Computed values

When Eu2Cu6P5 in I4/mmm is calculated with DFT (r2SCAN), the pressure coefficient of the highest-frequency mode is 8.6 cm-1/GPa, the Grüneisen parameter γ_i of the highest-wavenumber mode is 2.50, the lowest mode Grüneisen constant from 50 cm-1 upwards is 1.8 and the B_0 is 105 GPa. When ZrLa3Sb5 in P63/mcm is calculated with r²SCAN+rVV10, the pressure coefficient of the highest-frequency mode is 4.6 cm-1/GPa, the Grüneisen parameter γ_i of the highest-wavenumber mode is 1.37, the lowest mode Grüneisen constant from 50 cm-1 upwards is 0.5 and the B_0 is 66 GPa.